Computed values

intermetallic CaMg₅Ag₂(010) (Immm, orthorhombic), t_film = 13.0 Å / DFT (r2SCAN) / work function φ 3.4 eV
amorphous TiO2, electrons trapped by the film itself, mean over sites / hybrid DFT (HSE06) (remark: this method failed its lab check; a learned potential made the glass) / acceptor level (0/−1) above E_v 3.54 eV / acceptor level (0/−1) below E_c 0.70 eV / transition level (0/−2) above E_v 3.89 eV / transition level (0/−2) below E_c 0.35 eV
gadolinium ruthenium carbide GdRuC₂ (Cmcm, orthorhombic) / DFT (r2SCAN) (remark: metallic, and in good metals electrons carry most of the heat) / Pugh's ductility index (B/G) 1.83 / longitudinal sound velocity 5.85 km/s / transverse sound velocity 3.29 km/s / Debye velocity 3.66 km/s / Debye temperature 461 K / lower limit of lattice thermal conductivity 1.2 W/mK
strontium cobalt hafnium oxide Sr₂CoHfO₆ (Fm-3m, cubic) / r2SCAN+U / cell volume per atom 12 A^3/atom
intermetallic LiBa₂CuBi₂ (P-6m2, hexagonal) / hybrid DFT (HSE06) / electron band mass 0.05 mₑ
intermetallic Zr₂VAl₃ (R-3m, rhombohedral) / DFT (r2SCAN) / shear modulus of elasticity 94.1 GPa / Young's modulus 223 GPa / Poisson ratio 0.19 / crystal density 4.86 g/cc / bulk modulus B 119 GPa / universal anisotropy 0.07
SSeZn₂ (P-4m2, tetragonal), conduction-band electrons / HSE06 + spin-orbit coupling / max. power factor/τ (T = 300 K) 1.7 ×10¹⁰ W/(m K² s) / max. power factor/τ (T = 600 K) 4.6 ×10¹⁰ W/(m K² s) / max. power factor/τ (T = 900 K) 8.2 ×10¹⁰ W/(m K² s)
Na3GeS3 (P21/c) / DFT (r2SCAN) / minimum germanium–sulfur bond distance d_min 2.21 Å / minimum sodium–sulfur bond distance d_min 2.78 Å
LaCu2F6 (C2/m), (110) surface, 14.7 Å film / DFT (r2SCAN) / surface energy per unit area 0.4 J/m²
AlGaGeHgP₄(30-2) (P2₁, monoclinic) / DFT (r2SCAN) / surface energy per unit area 0.7 J/m²
L10 MnPd(101), top layer MnPd, then MnPd / DFT (r2SCAN) / work function φ 4.7 eV
BaTiSe3 (P63/mmc), +2% uniaxial strain along [0001] / SCAN / density of states within about 0.2 eV of the Fermi energy 0.232 states/eV per atom